KLiAl2Cl8 in R-3 by r2SCAN+rVV10 -> mean Bader basin volume (K) 23.4 Å³, mean Bader basin volume (Li) 3.8 Å³, mean Bader basin volume (Al) 4.5 Å³, mean Bader basin volume (Cl) 32.1 Å³
Sn5Pd2Mg4 in P2/m, #10 by DFT (r2SCAN) -> mean Bader basin volume (Mg) 6.5 Å³, mean Bader basin volume (Pd) 27.2 Å³, mean Bader basin volume (Sn) 31.2 Å³
perovskite-type Rh3DyB by DFT (r2SCAN) -> mean Bader basin volume (Dy) 14.3 Å³, mean Bader basin volume (Rh) 17.2 Å³, mean Bader basin volume (B) 6.5 Å³
La5Rh3Al2 in I213 by DFT (r2SCAN) -> mean Bader basin volume (La) 25.0 Å³, mean Bader basin volume (Rh) 31.0 Å³, mean Bader basin volume (Al) 17.3 Å³
nickel orthotellurate in P2_1/c, #14 by r2SCAN+U -> mean Bader basin volume (Ni) 9.2 Å³, mean Bader basin volume (Te) 8.4 Å³, mean Bader basin volume (O) 11.2 Å³
AuY4PSe2 in P2/m, #10 by DFT (r2SCAN) -> mean Bader basin volume (Y) 15.7 Å³, mean Bader basin volume (Au) 35.1 Å³, mean Bader basin volume (P) 31.5 Å³, mean Bader basin volume (Se) 32.3 Å³
C26H28Cl2CuN4O8 in P-1, #2 by r2SCAN+rVV10 -> mean Bader basin volume (N) 10.8 Å³, mean Bader basin volume (H) 5.5 Å³, mean Bader basin volume (Cu) 12.1 Å³, mean Bader basin volume (C) 8.5 Å³, mean Bader basin volume (O) 16.0 Å³, mean Bader basin volume (Cl) 33.8 Å³
ZnCu2Rb3F9 in C2, #5 by r2SCAN+U -> mean Bader basin volume (Rb) 21.6 Å³, mean Bader basin volume (Cu) 9.0 Å³, mean Bader basin volume (Zn) 8.6 Å³, mean Bader basin volume (F) 13.1 Å³
La3BC2F2 in Pnma, #62 by DFT (r2SCAN) -> mean Bader basin volume (La) 22.2 Å³, mean Bader basin volume (B) 12.3 Å³, mean Bader basin volume (C) 17.0 Å³, mean Bader basin volume (F) 14.2 Å³
Rh2BaSi2 in I4/mmm, #139 by DFT (r2SCAN) -> mean Bader basin volume (Ba) 26.1 Å³, mean Bader basin volume (Rh) 20.6 Å³, mean Bader basin volume (Si) 17.9 Å³
NaK3P2O7 in C222_1, #20 by DFT (r2SCAN) -> mean Bader basin volume (K) 20.1 Å³, mean Bader basin volume (Na) 8.9 Å³, mean Bader basin volume (P) 2.9 Å³, mean Bader basin volume (O) 18.1 Å³
Y2Ra3O5Cl2 in I4/mmm, #139 by DFT (r2SCAN) -> mean Bader basin volume (Ra) 28.4 Å³, mean Bader basin volume (Y) 12.6 Å³, mean Bader basin volume (O) 16.2 Å³, mean Bader basin volume (Cl) 31.8 Å³
Al2Ag10Sr in Fmmm, #69 by DFT (r2SCAN) -> mean Bader basin volume (Sr) 18.9 Å³, mean Bader basin volume (Ag) 20.1 Å³, mean Bader basin volume (Al) 12.1 Å³
AlBiBa2O6 in R-3m, #166 by DFT (r2SCAN) -> mean Bader basin volume (Ba) 22.5 Å³, mean Bader basin volume (Bi) 11.9 Å³, mean Bader basin volume (Al) 3.3 Å³, mean Bader basin volume (O) 13.7 Å³
TaOBrCl2 in C2/m, #12 by r2SCAN+rVV10 -> mean Bader basin volume (Ta) 10.6 Å³, mean Bader basin volume (O) 14.4 Å³, mean Bader basin volume (Br) 35.6 Å³, mean Bader basin volume (Cl) 28.7 Å³
zinc telluride in P6_3mc, #186 by r2SCAN+rVV10 -> mean Bader basin volume (Zn) 16.8 Å³, mean Bader basin volume (Te) 39.4 Å³